Calculated properties

compound & space group & method & result \\
\hline
PtPdNi2Si4 & Pm & PBEsol & unit-cell volume 105.9 Å³; number of formula units Z 1 \\
AlBAs2 & R3m, no. 160 & PW91 & unit cell volume (hexagonal axes) 224.2 Å³; number of formula units Z 3 \\
Mg4Rh2PdAg & R-3m & r2SCAN & unit-cell volume (hexagonal axes, Z = 3) 372.5 Å³ \\
Sr2CdS3 & Immm, no. 71 & r2SCAN0 & cell volume 298.8 Å³; number of formula units Z 2 \\
ScTa2Al4 & I4/mmm, no. 139 & MS-B86bl & unit cell volume 248.9 Å³; number of atoms in the cell 14 \\
cubic perovskite calcium stannate & - & r2SCAN & unit-cell volume (5 atoms) 64.80 Å³ \\
FeAlGe2 & P-3m1, no. 164 & r2SCAN & unit-cell volume 847.2 Å³; number of formula units Z 12; volume per atom 17.65 Å³ \\
CuAu-type TiHg & - & PBEsol & volume of the conventional unit cell 35.80 Å³; number of atoms in the cell 2 \\